Calculated properties

## vacancy-ordered double perovskite PdCs2I6
HSE06 results
theoretical bandgap: 0.53 eV

## Zn2Re6TaZr3 (P3m1, no. 156)
r2SCAN results
theoretical bandgap: 0.00 eV

## IrPd2O6 (Pnnm, no. 58)
r2SCAN results
theoretical bandgap: 0.00 eV

## ZnWO4 (P2/c)
PBE0 results
theoretical bandgap: 5.28 eV

## Ni4Ta3 (I4/mmm, no. 139), -2% uniaxial deformation along [100]
r2SCAN results
theoretical bandgap: 0.00 eV

## Cs3MnI5 (I4/mcm)
r2SCAN+U+rVV10 results
theoretical bandgap: 3.51 eV

## RbAgOsCl6 (P1)
HSE06 results
theoretical bandgap: 1.28 eV

## In2GeTe6 (C2/c, no. 15)
N12-SX results
theoretical bandgap: 1.12 eV

## CdPuO6H2 (P1, no. 1)
HSE06 results
theoretical bandgap: 2.54 eV

## SrGaNbO5 (C2/c)
HSE06 results
theoretical bandgap: 4.56 eV

## Cu2AgAlNi12 (P-1, no. 2), -1.5% isotropic strain within the (010) plane
PBEsol results
theoretical bandgap: 0.00 eV

## Cs3Ca2InCl9 (P-3m1)
HSE06 results
theoretical bandgap: 1.06 eV